First-principles data

PuP4O12 in P-1, No. 2 | r2SCAN | abs(m_spin) on Pu (SOC): 3.45 μ_B | net spin moment with SOC: 3.85 μB per formula unit
Pt5Rh2Ni5 in C2/m, No. 12 | r2SCAN | abs(m_spin) on Ni (SOC): 0.94 μ_B | abs(m_spin) on Rh (SOC): 0.94 μ_B | abs(m_spin) on Pt (SOC): 0.39 μ_B | net spin moment with SOC: 8.07 μB per formula unit
CePtGa in Pnma | r2SCAN | abs(m_spin) on Ce (SOC): 0.87 μ_B | net spin moment with SOC: 1.01 μB per formula unit
Y5Re2O12 in C2/m | r2SCAN | abs(m_spin) on Re (SOC): 0.22 μ_B | net spin moment with SOC: 0.96 μB per formula unit
RbLiNpBr5 in C2/c | r2SCAN+rVV10 | abs(m_spin) on Np (SOC): 3.63 μ_B
Cm2(C2O4)3·6H2O in P-1, No. 2 | r2SCAN+rVV10 | Cm spin moment magnitude (with SOC): 6.34 μ_B
Gd2CN3I in Cmmm, No. 65 | r2SCAN | abs(m_spin) on Gd (SOC): 6.82 μ_B
IrLaBa2O6 in C2/m, No. 12 | r2SCAN | abs(m_spin) on Ir (SOC): 0.77 μ_B | net spin moment with SOC: 1.76 μB per formula unit
UInCl6 in R-3, No. 148 | r2SCAN+U | abs(m_spin) on U (SOC): 1.04 μ_B
TcTl2Cl4F2 in C2/m, No. 12 | r2SCAN+rVV10 | abs(m_spin) on Tc (SOC): 1.62 μ_B
VTl3Cs3I8 in R-3m, No. 166 | r2SCAN+U+rVV10 | abs(m_spin) on V (SOC): 2.74 μ_B
SnV2C in R-3m, No. 166 | r2SCAN | abs(m_spin) on V (SOC): 0.78 μ_B